Simulation summary

With r²SCAN+U, we obtain for the (010) surface of BaMo2(P2O7)2 (C2/c) a surface IP of 5.1 eV.

With HSE06, we obtain for a (1 1 2)-oriented SrFe2(P2O7)2 surface (P-1, triclinic) (terminated by O over a half-occupied layer of O and O, from the bulk band edges) a surface IP of 9.8 eV.

Calculations on a (0 0 1)-oriented YBiO4 surface (P2/c, monoclinic) (5.4 Å film) with r²SCAN yield a surface IP of 7.5 eV.

Calculations on the (110) surface of HfTi2Pd4Sb4 (I-42m) (ending in Pd over Ti2Sb2, from the bulk band edges) with r²SCAN yield a surface IP of 4.6 eV.

Calculations on a (0 1 0)-oriented InTeCl surface (P21/c, monoclinic) (terminated by Cl over In, from the bulk band edges) with r²SCAN+rVV10 yield a surface IP of 7.0 eV.

Calculations on a (0 0 1) slab of bonaccordite (Ni2FeO2(BO3)) (terminated by a half-occupied layer of Ni3O4 over NiFe2O6B2, from the bulk band edges) with r²SCAN+U yield a surface IP of 5.9 eV.

Calculations on a (1 2 0)-oriented CdZnS2 surface (Pna21, orthorhombic) with r²SCAN yield a surface IP of 6.2 eV.

Calculations on a (0 1 0)-oriented Ba4GeSiS8 surface (Pmc21, orthorhombic) (terminated by Ba over 2 S, from the bulk band edges) with r²SCAN+rVV10 yield a surface IP of 4.8 eV.

With HSE06, we obtain for a (1 0 0)-oriented K2SnBr6 surface (P4/mnc, tetragonal) (terminated by a half-occupied layer of Br over a half-occupied layer of Br and K2SnBr2, from the bulk band edges) a surface IP of 7.6 eV.

Calculations on a (1 0 -1)-oriented Sn2TeSe6 surface (C2/m, monoclinic) (terminated by a half-occupied layer of Se over a half-occupied layer of Se, Sn, Se and Sn, from the bulk band edges) with HSE06 yield a surface IP of 6.0 eV.

With r²SCAN+U, we obtain for a (0 1 0)-oriented monoclinic Na3VF6 surface (terminated by F over F, from the bulk band edges) a surface IP of 5.8 eV.

Calculations on a (0 0 1) slab of SrVO2(PO4) (P21/c, monoclinic) (terminated by O over Sr, from the bulk band edges) with r²SCAN yield a surface IP of 7.6 eV.

With r²SCAN, we obtain for a (10-14)-oriented LaZnAsO surface (R-3m, rhombohedral) (terminated by ZnO over LaAs, from the bulk band edges) a surface IP of 3.9 eV.

Calculations on the (110) surface of LaAl3O6 (C2/c) (ending in 2 O over Al, from the bulk band edges) with r²SCAN yield a surface IP of 7.5 eV.

With HSE06, we obtain for a (0 0 1)-oriented Al7BN8 surface (Cm, monoclinic) (terminated by N over Al2N, from the bulk band edges) a surface IP of 6.3 eV.

With HSE06, we obtain for a (1 1 -1)-oriented M-GdNbO4 surface (terminated by O over Gd, from the bulk band edges) a surface IP of 6.5 eV.